Crystal  Space group  Case  measured  Functional  Remark  Result
C16H36Ag2N8O8  P-1  -  -  r2SCAN+rVV10  -  effective mass of electrons 1.30 mₑ
Cd2Mg2S3Se  Amm2  -  -  r²SCAN  -  effective mass of electrons 0.22 mₑ
Na2S2O3  P2_1/c  -  -  r²SCAN  -  hole Fröhlich coupling constant 15.5; averaged LO-phonon energy ELO 39 meV
V6SiAs  Pm-3  -  -  r2SCAN+rVV10  -  total magnetic moment per atom 0.00 μB/atom
In3Al2P4Sb  Imm2  uniaxial strain ∥ [100]: +1.6%, transverse dimensions constant  -  SevenNet-0 (machine-learned potential)  without LO-TO splitting  highest Γ-point phonon frequency 367 cm^-1
RuPb2  I4/mcm  P = 6 GPa  -  r²SCAN  -  DOS near EF (about ±0.2 eV) 0.751 states/eV per atom
NaSbTe2  P4mm  -  -  PET-OMat-S+D3(BJ) (machine-learned potential)  -  formation energy from the elements -0.41 eV/atom
ordered Hg0.6Zn0.4Te  I-4m2  -2.4% [001] uniaxial strain  -  PET-OMAD-S+D3(BJ) (machine-learned potential)  without LO-TO splitting  highest Γ-point phonon frequency 188 cm^-1
Ca(OH)2  C2/c  -  Ca(OH)2 (P-3m1): cohesive energy 2097.9 kJ/mol (298 K, enthalpy of atomisation at 298.15 K); Ca(OH)2 (portlandite, P-3m1): density 2.24 g/cm³  r²SCAN  -  distance to the convex hull 20 meV per atom; cohesive energy 4.48 eV/atom; density ρ 2.55 g/cc
CsNbO3  P2_1/c  -  -  r²SCAN  -  cesium phonon band centre 63 cm^-1; niobium phonon band centre 251 cm^-1; oxygen phonon band centre 415 cm^-1
ZnP4  P4_12_12  V_P center, at (0.01, 0.9, 0.13) on the 8b Wyckoff position  -  r2SCAN with HSE06 band edges  further charges may be stable  trap level Et − Ev (1+/1-) 0.80 eV; trap depth Ec − Et (1+/1-) 0.75 eV
Sc3BiSe2  Immm  -  -  MGGAC  -  DOS near EF (about ±0.4 eV) 0.551 states/eV per atom
Pb5S2I6  C2/m  -  -  optB88-vdW  -  formation energy from the elements -0.64 eV/atom
BaAs2P  C2/m  -  -  ensemble Monte Carlo (on r2SCAN's valleys corrected by HSE06)  with couplings borrowed from higher states  drop in electron drift velocity from its peak to its value at twice the peak field 11 %; maximum of the electron velocity–field curve 0.79 10⁷ cm/s; E-field to attain 90% of max. electron velocity 31 kV/cm; μe along the field (Monte Carlo) 260 cm2/V·s; average carrier energy for electrons under a 100 kV/cm applied field 0.398 eV; electron v_avg from x = 0 to 50 nm under an applied field of 100 kV/cm 1.49 10⁷ cm/s
hexagonal GeSb4Te7  P-3m1  p-type conduction  -  HSE06+SOC  -  thermoelectric power at 600 K and a carrier density of 1e+18 cm⁻³ 113 μV K⁻¹; thermoelectric power at 600 K and a carrier density of 1e+19 cm⁻³ 231 μV K⁻¹; thermoelectric power at 600 K and a carrier density of 1e+20 cm⁻³ 154 μV K⁻¹
Ba2CuSi2O7  P-42_1m  absolute temperature 300 K  -  r²SCAN  -  phonon thermal conductivity in the a direction inside one 100 nm grain 1.6 W m-1 K-1; lattice thermal conductivity along the b axis within a single 100 nm grain 1.6 W m-1 K-1; intragrain lattice thermal conductivity along c for a grain size of 100 nm 1.0 W m-1 K-1
Ti5Mo  P-1  -  -  r²SCAN  -  shear modulus μ 53 GPa; Young modulus 139 GPa
Ba2MnO3  C2/c  (10-1)-oriented surface, outermost layer BaMn, subsurface BaO2  -  r2SCAN+U  -  Mn magnetic moment (topmost sites, within atomic spheres) 3.74 Bohr magnetons
CoMnGaO4  P4_122  -  -  r2SCAN+U  -  splitting between the top valence band and the next same-spin band 0.00 eV
Ta2Cu3  P4/nmm  -  -  SCAN  doubtful: it includes the strain energy of another functional's geometry  formation energy from the elements 0.08 eV/atom
La3ONS2  C2/m  absolute temperature 600 K  -  r²SCAN  -  phonon thermal conductivity in the a direction inside one 100 nm grain 1.8 W m-1 K-1; lattice thermal conductivity along the b axis within a single 100 nm grain 2.7 W m-1 K-1; intragrain lattice thermal conductivity along c for a grain size of 100 nm 1.2 W m-1 K-1
Ba2CoUO6  Fm-3m  -  -  r2SCAN+U  -  splitting between the top valence band and the next same-spin band 0.00 eV
CuGaSeS  I2_12_12_1  -  -  r2SCAN+SOC  The undoped crystal's own electrons and holes change the coefficient by 10 μV/K or more up to 10¹⁸ per cm³ at 900 K, and the second set's often at heavier doping and lower temperature too. Those values hang on the gap, and on giving electrons and holes the same relaxation time. r2SCAN usually makes a gap too narrow. HSE06 gives these bands a gap of 1.72 eV  undoped electrical conductivity over relaxation time along the a axis at 600 K 0.00068 ×10¹⁸ per Ω m s; undoped electrical conductivity over relaxation time along the a axis at 900 K 0.026 ×10¹⁸ per Ω m s; σb/τ (undoped, 600 K) 0.00062 ×10¹⁸ per Ω m s; σb/τ (undoped, 900 K) 0.024 ×10¹⁸ per Ω m s; σc/τ (undoped, 600 K) 0.00069 ×10¹⁸ per Ω m s; σc/τ (undoped, 900 K) 0.026 ×10¹⁸ per Ω m s
MoMnGa  I4mm  -  -  r²SCAN  -  DOS at the Fermi level 0.53 per eV per atom
ZnGaAlO4  Imma  V_Al center, under the most favorable growth conditions for the defect  -  r2SCAN with HSE06 band edges  -  formation energy with the Fermi level at midgap 4.23 eV
MgTe2 (100) covered by Bi2Ru2O7 (100)  -  -  -  r2SCAN+rVV10 with HSE06 band edges  this method failed a lab check: a barrier's change between two metals on one substrate  electron barrier height 1.08 eV; hole barrier height 0.66 eV
Ni2CuAl5  P2  -  -  PBEsol+DMFT  -  largest long-lived d-shell local moment in the paramagnetic state 0.033 Bohr magnetons; maximum equal-time d-shell moment 0.957 Bohr magnetons; quasiparticle mass renormalization 1.091
Pb2HgS3  C2/m  (010)-oriented surface, 14.8 Å thick  -  r²SCAN  -  E_surf 0.22 J m-2
Cs4AgAuAs2  C2/m  -  -  r2SCAN+rVV10  -  formation energy from the elements -0.56 eV/atom
ScPt5Ge  P4/mmm  -  -  r²SCAN  -  main component Vzz of the EFG tensor at Sc -0.59 ×10²¹ V/m²; ηQ(Sc) 0.00; size of the Sc NMR quadrupolar coupling CQ 3.16 MHz; highest Sc NQR frequency 0.678 MHz; main component Vzz of the EFG tensor at Ge 2.14 ×10²¹ V/m²; ηQ(Ge) 0.00
ScRhZn4  F-43m  (100)-oriented surface, outermost layer 2 Zn, subsurface Sc  -  r²SCAN  -  electron work function 4.63 eV
Ti8CN4  P-4m2  -  -  r²SCAN  -  interband ε2 at 0.5 eV 59; interband ε2 at 0.75 eV 43; interband ε2 at 1 eV 38; interband ε2 at 1.25 eV 34; interband ε2 at 1.5 eV 26; interband ε2 at 2 eV 18